Task: estimate the MACE-MPA-0 (machine-learned potential) result for NbNa2SbO6 [R3, rhombohedral].
Answer: volume of the unit cell (hexagonal axes, Z = 3) 406.4 Å³

Task: estimate the r2SCAN meta-GGA result for vacancy-ordered double perovskite Cs2TeCl6.
Answer: volume of the conventional unit cell 1182 Å³ and number of formula units Z 4

Q: What does DFT (PBEsol) give for Al4PtRh2 [R-3m, rhombohedral]?
A: The volume of the unit cell (hexagonal axes) is 308.7 Å³, the number of formula units Z is 3 and the volume per atom is 14.70 Å³.

Q: What does DFT-LDA give for MgBaSe2 [Cm, monoclinic]?
A: The unit cell volume (Z = 2) is 210.2 Å³.

Task: estimate the r2SCAN meta-GGA result for GaCo4 [I4/m, tetragonal] (remark: doubtful).
Answer: cell volume V 114.0 Å³ and number of formula units Z 2

Q: What does DFT (PBEsol) give for SrTiO3 [P21/m]?
A: The unit cell volume is 161.2 Å³ and the number of formula units Z is 2.

Q: What does r2SCAN meta-GGA give for Ga2ZnY3 [P4/mmm, tetragonal]?
A: The volume of the conventional unit cell (6 atoms) is 135.7 Å³ and the volume per atom is 22.61 Å³.

Task: estimate the r2SCAN meta-GGA result for CrMn5RhIr5Pd [P4/mmm].
Answer: unit cell volume 716.6 Å³ and number of formula units Z 4

Task: estimate the HSEsol result for CdNaSb [P6_3/mmc, hexagonal].
Answer: unit cell volume 166.1 Å³ and number of formula units Z 2

Task: estimate the SevenNet-0 (machine-learned potential) result for BaHOI [P63mc].
Answer: unit-cell volume (8 atoms) 219.0 Å³

Task: estimate the r²SCAN+U+rVV10 result for Fe2SbI8 [Cm].
Answer: unit-cell volume (Z = 2) 878.7 Å³

Q: What does revPBE give for AlV4S8 [F-43m]?
A: The unit cell volume (52 atoms) is 941.2 Å³.

Task: estimate the PET-OMAD-S (machine-learned potential) result for NaCl-type SnSe.
Answer: conventional cell volume (Z = 4) 210.2 Å³

Q: What does r²SCAN+U+rVV10 give for MoMnBr6 [P312, trigonal]?
A: The volume of the unit cell is 222.9 Å³ and the number of formula units Z is 1.

Task: estimate the mBEEF result for Ca2Cs2AsP [P4mm, tetragonal].
Answer: cell volume 222.4 Å³ and number of atoms in the cell 6

Q: What does DFT (PBEsol) give for Cu4Ti3 [I4/mmm, tetragonal]?
A: The unit cell volume is 187.6 Å³, the number of atoms in the cell is 14 and the volume per atom is 13.40 Å³.